Crystal  Space group  Theory  Result
Al1 As1 Ga2 Sb2  Imm2  r2SCAN  unit cell volume 321.6 Å³; number of atoms in the cell 12; volume per atom 26.80 Å³
InGaSSe  P-6m2  LDA  cell volume V (8 atoms) 193.2 Å³; volume per atom 24.15 Å³